First-principles data

According to DFT (r2SCAN), epsilon-Ti2N (P4_2/mnm, No. 136) (spin-orbit: if heavy) has a line resistivity at 8 nm linewidth and 300 K (square cross-section, r2SCAN with any spin-orbit coupling correction) of 18.5 uOhm cm.
At the DFT (r2SCAN) level, Pd3S2 (R32, No. 155) shows a line resistivity at 8 nm linewidth and 300 K (square cross-section, r2SCAN with any spin-orbit coupling correction) of 51.7 uOhm cm, a Drude relaxation time at 300 K (r2SCAN, with any spin-orbit correction) of 14.1 fs, a phonon contribution to the resistivity at 77 K from Ziman's formula with the r2SCAN functional and any spin-orbit coupling (SOC) correction of 4.87 uOhm cm, a ħω_p (r²SCAN) of 3.22 eV, a d ln ρe-ph/dT at T = 300 K (r2SCAN, SOC-corrected where applicable) of 0.372 % per K and a resistivity anisotropy ρ_max/ρ_min (r2SCAN, with any spin-orbit correction) of 1.07.
At the DFT (r2SCAN) level, Rh8Zn3Si5 (R3, No. 146) (spin-orbit: if heavy) shows a line resistivity at 8 nm linewidth and 300 K (square cross-section, r2SCAN with any spin-orbit coupling correction) of 82.0 uOhm cm.